CdZn4Te5 in P3m1 / r2SCAN+rVV10 / average second-order on-site IFC of Cd atoms: 93 N/m / average second-order on-site IFC of Zn atoms: 84 N/m / average second-order on-site IFC of Te atoms: 119 N/m
Cs2B12Cl12 in R-3, at 300 K / r2SCAN / isochoric volumetric heat capacity: 1.21 MJ/(m³ K)